BEEF-vdW gives trigonal Au<sub>7</sub>Si<sub>2</sub> (P-3m1, no. 164) a volume of the unit cell of 163.8 Å³ and a number of formula units Z of 1.

PBEsol predicts that HgAl2Te4 (I-4) has a volume of the unit cell of 441.9 Å³ and a number of formula units Z of 2.